First-principles data

We ran r2SCAN+SOC on hole carriers in tetragonal Be2CuGaSe4 (space group I-42m) and found that its highest power factor over relaxation time (300 K) is 13 ×10¹⁰ W/(m K² s), its highest power factor over relaxation time (600 K) is 41 ×10¹⁰ W/(m K² s) and its highest power factor over relaxation time (900 K) is 63 ×10¹⁰ W/(m K² s). We ran r2SCAN+SOC on n-type conduction in orthorhombic O3Sr (space group Aea2) and found that its highest power factor over relaxation time (with a coefficient of at least 100 microvolt per K, 600 K) is 15 ×10¹⁰ W/(m K² s). We ran r2SCAN+SOC on n-type conduction in monoclinic AsSSe (space group C2/m) (remark: The undoped crystal's own electrons and holes change the coefficient by 10 μV/K or more up to 10¹⁹ per cm³ at 600 K and up to 10²⁰ at 900 K, and the second set's often at heavier doping and lower temperature too. Those values hang on the gap, and on giving electrons and holes the same relaxation time. r2SCAN usually makes a gap too narrow. HSE06 gives these bands a gap of 0.69 eV) and found that its highest power factor over relaxation time (with a coefficient of at least 100 microvolt per K, 300 K) is 4.8 ×10¹⁰ W/(m K² s), its highest power factor over relaxation time (with a coefficient of at least 100 microvolt per K, 600 K) is 17 ×10¹⁰ W/(m K² s) and its highest power factor over relaxation time (with a coefficient of at least 100 microvolt per K, 900 K) is 38 ×10¹⁰ W/(m K² s). We ran HSE06+SOC on n-type conduction in orthorhombic Ba2MgP2 (space group Cmc21) and found that its highest power factor over relaxation time (300 K) is 5.2 ×10¹⁰ W/(m K² s), its highest power factor over relaxation time (600 K) is 17 ×10¹⁰ W/(m K² s) and its highest power factor over relaxation time (900 K) is 31 ×10¹⁰ W/(m K² s). We ran r2SCAN+SOC on holes in Sr3ZnPtO6 (space group R-3c) and found that its highest power factor over relaxation time (300 K) is 13 ×10¹⁰ W/(m K² s), its highest power factor over relaxation time (600 K) is 12 ×10¹⁰ W/(m K² s) and its highest power factor over relaxation time (900 K) is 9.8 ×10¹⁰ W/(m K² s). When n-type conduction in rhombohedral ordered Ga0.5Al0.5BO3 (space group R-3) is calculated with HSE06+SOC, the highest power factor over relaxation time (300 K) is 7.4 ×10¹⁰ W/(m K² s), the highest power factor over relaxation time (600 K) is 18 ×10¹⁰ W/(m K² s) and the highest power factor over relaxation time (900 K) is 29 ×10¹⁰ W/(m K² s). We ran HSE06+SOC on n-type conduction in trigonal As2YbZn2 (space group P-3m1) and found that its highest power factor over relaxation time (with a coefficient of at least 100 microvolt per K, 300 K) is 13 ×10¹⁰ W/(m K² s). When n-type conduction in tetragonal O5Pr2S2Ti2 (space group I4/mmm) is calculated with r2SCAN+SOC (remark: The undoped crystal's own electrons and holes change the coefficient by 10 μV/K or more up to 10¹⁸ per cm³ at 900 K, and the second set's often at heavier doping and lower temperature too. Those values hang on the gap, and on giving electrons and holes the same relaxation time. r2SCAN usually makes a gap too narrow. In the DFT code and without spin-orbit coupling, HSE06 gives these bands a gap of 2.05 eV), the highest power factor over relaxation time (300 K) is 9.4 ×10¹⁰ W/(m K² s), the highest power factor over relaxation time (600 K) is 18 ×10¹⁰ W/(m K² s) and the highest power factor over relaxation time (900 K) is 26 ×10¹⁰ W/(m K² s). We ran HSE06+SOC on electrons in AlN (space group F-43m) and found that its highest power factor over relaxation time (300 K) is 7.8 ×10¹⁰ W/(m K² s), its highest power factor over relaxation time (600 K) is 22 ×10¹⁰ W/(m K² s) and its highest power factor over relaxation time (900 K) is 39 ×10¹⁰ W/(m K² s). We ran HSE06+SOC on holes in OsSbSe (space group P21/c) and found that its highest power factor over relaxation time (300 K) is 21 ×10¹⁰ W/(m K² s), its highest power factor over relaxation time (600 K) is 36 ×10¹⁰ W/(m K² s) and its highest power factor over relaxation time (900 K) is 42 ×10¹⁰ W/(m K² s). We ran HSE06+SOC on n-type conduction in orthorhombic calcium bismuth tantalate (space group Cmc21) and found that its highest power factor over relaxation time (with a coefficient of at least 100 microvolt per K, 600 K) is 13 ×10¹⁰ W/(m K² s). We ran r2SCAN+SOC on electrons in BaLa2PdO5 (space group P4/mbm) (remark: The electrons are so heavy that they may hop rather than move in bands, which the calculation assumes) and found that its highest power factor over relaxation time (300 K) is 15 ×10¹⁰ W/(m K² s), its highest power factor over relaxation time (600 K) is 11 ×10¹⁰ W/(m K² s) and its highest power factor over relaxation time (900 K) is 8.6 ×10¹⁰ W/(m K² s). When hole carriers in rhombohedral BiSiTe3 (space group R-3) is calculated with r2SCAN+SOC (remark: The undoped crystal's own electrons and holes change the coefficient by 10 μV/K or more up to 10¹⁹ per cm³ at 600 K and up to 10¹⁹ at 900 K, and the second set's often at heavier doping and lower temperature too. Those values, of which some even have their sign reversed, hang on the gap, and on giving electrons and holes the same relaxation time. r2SCAN usually makes a gap too narrow. HSE06 gives these bands a gap of 0.39 eV), the highest power factor over relaxation time (300 K) is 5.4 ×10¹⁰ W/(m K² s), the highest power factor over relaxation time (600 K) is 17 ×10¹⁰ W/(m K² s) and the highest power factor over relaxation time (900 K) is 27 ×10¹⁰ W/(m K² s). When electrons in TaMnCoAl (space group F-43m) is calculated with r2SCAN+SOC (remark: The undoped crystal's own electrons and holes change the coefficient by 10 μV/K or more up to 10¹⁹ per cm³ at 600 K and up to 10²⁰ at 900 K, and the second set's often at heavier doping and lower temperature too. Those values, of which some even have their sign reversed, hang on the gap, and on giving electrons and holes the same relaxation time. HSE06 gives these bands a gap of 1.33 eV), the highest power factor over relaxation time (300 K) is 44 ×10¹⁰ W/(m K² s), the highest power factor over relaxation time (600 K) is 93 ×10¹⁰ W/(m K² s) and the highest power factor over relaxation time (900 K) is 120 ×10¹⁰ W/(m K² s). When electrons in In7RhGeO8 (space group F-43m) is calculated with HSE06+SOC, the highest power factor over relaxation time (300 K) is 1.8 ×10¹⁰ W/(m K² s), the highest power factor over relaxation time (600 K) is 4.9 ×10¹⁰ W/(m K² s) and the highest power factor over relaxation time (900 K) is 8.8 ×10¹⁰ W/(m K² s). We ran HSE06+SOC on holes in C14H16N14Zn (space group C2/m) (remark: The holes are so heavy that they may hop rather than move in bands, which the calculation assumes) and found that its highest power factor over relaxation time (300 K) is 4.4 ×10¹⁰ W/(m K² s), its highest power factor over relaxation time (600 K) is 3.6 ×10¹⁰ W/(m K² s) and its highest power factor over relaxation time (900 K) is 3.0 ×10¹⁰ W/(m K² s). We ran HSE06+SOC on hole carriers in double perovskite Ba2MgO6Te and found that its highest power factor over relaxation time (300 K) is 32 ×10¹⁰ W/(m K² s), its highest power factor over relaxation time (600 K) is 56 ×10¹⁰ W/(m K² s) and its highest power factor over relaxation time (900 K) is 66 ×10¹⁰ W/(m K² s). We ran HSE06+SOC on hole carriers in tetragonal Cu2MgSiTe4 (space group I-42m) and found that its highest power factor over relaxation time (with a coefficient of at least 100 microvolt per K, 600 K) is 18 ×10¹⁰ W/(m K² s) and its highest power factor over relaxation time (with a coefficient of at least 100 microvolt per K, 900 K) is 37 ×10¹⁰ W/(m K² s). We ran r2SCAN+SOC on n-type conduction in orthorhombic potassium yttrium pyrophosphate (space group Cmcm) and found that its highest power factor over relaxation time (300 K) is 3.0 ×10¹⁰ W/(m K² s) and its highest power factor over relaxation time (900 K) is 15 ×10¹⁰ W/(m K² s). When n-type conduction in wurtzite magnesium telluride is calculated with HSE06+SOC, the highest power factor over relaxation time (300 K) is 12 ×10¹⁰ W/(m K² s), the highest power factor over relaxation time (600 K) is 41 ×10¹⁰ W/(m K² s) and the highest power factor over relaxation time (900 K) is 85 ×10¹⁰ W/(m K² s). We ran HSE06+SOC on hole carriers in orthorhombic O7SnTiY2 (space group Imma) and found that its highest power factor over relaxation time (300 K) is 23 ×10¹⁰ W/(m K² s), its highest power factor over relaxation time (600 K) is 43 ×10¹⁰ W/(m K² s) and its highest power factor over relaxation time (900 K) is 51 ×10¹⁰ W/(m K² s). We ran r2SCAN+SOC on holes in Sr2Cu2ZrS5 (space group C2/m) (remark: The undoped crystal's own electrons and holes change the coefficient by 10 μV/K or more up to 10¹⁸ per cm³ at 300 K, up to 10¹⁹ at 600 K and up to 10²⁰ at 900 K, and the second set's often at heavier doping and lower temperature too. Those values, of which some even have their sign reversed, hang on the gap, and on giving electrons and holes the same relaxation time. r2SCAN usually makes a gap too narrow. HSE06 gives these bands a gap of 0.91 eV) and found that its highest power factor over relaxation time (with a coefficient of at least 100 microvolt per K, 300 K) is 6.5 ×10¹⁰ W/(m K² s). When n-type conduction in orthorhombic NbRh2Sb2Y (space group Pmn21) is calculated with HSE06+SOC, the highest power factor over relaxation time (with a coefficient of at least 100 microvolt per K, 300 K) is 6.4 ×10¹⁰ W/(m K² s). We ran HSE06+SOC on holes in Al2(PO4)(OH)3 (space group C2/m) and found that its highest power factor over relaxation time (300 K) is 12 ×10¹⁰ W/(m K² s), its highest power factor over relaxation time (600 K) is 17 ×10¹⁰ W/(m K² s) and its highest power factor over relaxation time (900 K) is 19 ×10¹⁰ W/(m K² s).